formula & symmetry & functional & result \\
\hline
gallium aluminum sulfide GaAl$_3$S$_6$ & Cm & DFT-PBEsol & volume of the unit cell (20 atoms) 371.8 Å³ \\
Sr$_2$WO$_4$S & P$\bar{1}$ & DFT-r2SCAN & cell volume 1474 Å³; number of formula units Z 10 \\
Ca-Pb compound CaPb$_2$ & Pnma & DFT-r2SCAN & volume of the conventional unit cell 742.6 Å³; number of formula units Z 8 \\
In$_2$PAs & Cm & PBE+D3 & volume of the unit cell 440.5 Å³; number of formula units Z 4; volume per atom 27.53 Å³ \\
Ta-W-Nb-Mo compound Ta$_2$W$_6$NbMo & Amm2 & DFT-HSE06 & conventional cell volume (20 atoms) 325.8 Å³; volume per atom 16.29 Å³ \\
La-Ag-Au-Ga compound LaAgAuGa$_2$ & P4/nmm & optPBE-vdW & unit cell volume 217.6 Å³; number of formula units Z 2 \\
Co2Al2SiGe & Imma & r2SCAN+rVV10 & volume of the conventional unit cell (24 atoms) 325.2 Å³ \\
Al$_4$S$_3$Se$_3$ & P2/m & PBE+D3(BJ) & unit cell volume 197.9 Å³; number of formula units Z 1 \\
BaMgAg2Al & I-4m2 & MACE-MPA-0 (machine-learned potential) & unit cell volume (10 atoms) 254.8 Å³; volume per atom 25.48 Å³ \\
2H-copper aluminum oxide & P6$_3$/mmc & rigid-ion Morse (force field) & cell volume 78.72 Å³; number of atoms in the cell 8 \\
K$_2$W$_3$O$_9$(TeO$_3$) & P2$_1$/c & DFT-r2SCAN & unit-cell volume (Z = 4) 1089 Å³; volume per atom 15.12 Å³ \\
Cd-Rh-Ni-Tl compound CdRhNiTl & F$\bar{4}$3m & MACE-MPA-0 (machine-learned potential) & unit cell volume 267.3 Å³; number of formula units Z 4; volume per atom 16.71 Å³ \\
potassium zirconium oxide KZrO$_2$ & R$\bar{3}$m & DFT-r2SCAN & unit-cell volume (hexagonal axes, 12 atoms) 169.6 Å³; volume per atom 14.13 Å³ \\
MgGe$_2$HfO$_5$ & P3m1 & rVV10 & cell volume (9 atoms) 138.0 Å³; volume per atom 15.34 Å³ \\
W-Mo compound W$_4$Mo$_3$ & R$\bar{3}$m & PET-MAD-S 1.6 (machine-learned potential) & unit cell volume (hexagonal axes, Z = 3) 333.2 Å³ \\
LaRu2Ge2 & I4/mmm & DFT (LDA) & conventional cell volume (10 atoms) 180.7 Å³ \\